Simulation summary

With r2SCAN+U, we obtain for YMoO3 (Pnma) a calculated Kane energy of the transition across the least direct gap of 0.16 eV, a calculated height of the onset of absorption above the band gap of 0.29 eV, a birefringence at 589 nm of 0.096 and a refractive index at 589 nm of 2.31.
With r²SCAN, we obtain for trigonal Mn4Ta2O9 (P-3c1) a calculated Kane energy of the transition across the least direct gap of 0.09 eV.
With r²SCAN, we obtain for orthorhombic bismuth oxyfluoride (BiOF) (Pbcm) a calculated Kane energy of the transition across the least direct gap of 0.00 eV.
Calculations on sillenite Bi12TiO20 with r²SCAN yield a calculated Kane energy of the transition across the least direct gap of 0.03 eV.